Simulation summary

We ran PBEsol on the La-Cu compound LaCu2 (space group P6/mmm) and found that its bulk modulus is 76 GPa.

We ran r2SCAN on MgFe(CN)4 (space group Cmmm) and found that its calculated least direct gap is 0.92 eV.

When Rb2CaSnPo4 (space group Cmc2_1) is calculated with r2SCAN+rVV10, the shear modulus is 7 GPa and the Young's modulus is 20 GPa.

When ZnTe:As (N_As = 10^17.4 cm⁻³, T_growth = 950 °C, anion share = 0.5) is calculated with HSE (33% exact exchange) defect energies in mass action, the log10 of the holes per cm³ is 17.40, the log10 of the compensating charge per cm³ is 12.19 and the supersaturation is -0.903 eV.

We ran r2SCAN+rVV10 on a free-standing 2D crystal of lead bromide (PbBr2) (space group Cmce) (2-layer stack) and found that its cleavage energy is 0.16 J/m².

When the Fe-Rh-Sn compound Fe5Rh9Sn5 (space group I-4) is calculated with PBE, the magnetic moment is 0.99 μB per atom.

When magnesium zinc nitride (Mg2ZnN2) (space group C2/c) is calculated with HSE06, the volume is 11.6 Å³ per atom.

We ran r2SCAN on the La-Rh-Pd-Ga compound LaRh5Pd2Ga9 (space group I4mm) and found that its volume is 15.5 Å³ per atom.

When a sheet of Nb2CS2 (space group R-3m) (1 layer) is calculated with PBE+D3(BJ), the cleavage energy is 0.60 J/m².

When Cs2NaMoCl6 double perovskite is calculated with r2SCAN+rVV10, the volume is 27.7 Å³ per atom.

When the Zr-Al compound Zr2Al (space group I4/mcm) is calculated with r2SCAN, the formation energy is -0.36 eV per atom.

When Ho2Ge2O7 (space group P4_12_12) is calculated with r2SCAN, the volume is 12.9 Å³ per atom.

When NaZrAsSe (space group R3m) is calculated with HSE06, the calculated least direct gap is 1.57 eV, the density is 4.79 g/cm³ and the energy above competing phases is 67 meV/atom.

When the Ir-Cu-Al compound IrCuAl2 (space group P4/mmm) is calculated with PBEsol, the bulk modulus is 181 GPa.

We ran r2SCAN, from the optical spectrum on the Th-Rh-Au compound Th2RhAu (space group P2_1/m) (wavelength: 633, thickness: 10) and found that its plasma energy of the free electrons is 4.10 eV.

We ran r2SCAN on Hf2TiC3 (space group P-3m1) and found that its bulk modulus is 247 GPa.